| compound | space group | system | theory | remark | result |
|---|---|---|---|---|---|
| Ag2ZnCl4 | I-4, tetragonal | - | DFT-PBEsol | - | formation enthalpy -0.75 eV per atom |
| MgHf3S6 | C2/m | start: r²SCAN | G0W0@r2SCAN | - | hot-electron lifetime at 2 eV (G0W0) 2.5 fs; mean free path for inelastic scattering of 2 eV electrons at the G0W0 level 0.7 nm; mean free path for inelastic scattering of 5 eV electrons at the G0W0 level 0.7 nm |
| amorphous Sb20Ge14Se50S16 | - | - | r2SCAN+rVV10 | a learned potential made the glass; this method failed its lab check; its conductivities tend to be low | harmonic Allen-Feldman heat conductivity at room temperature 0.151 W/m·K; Dth at room temperature 0.115 mm²/s |
| molybdenum dioxide (010) [P2_1/c]/tellurium trioxide (0001) [R-3c] | - | - | r2SCAN+rVV10 | this method failed a lab check: work of separation | work per unit area to separate the interface into two free surfaces 4.10 J/m^2 |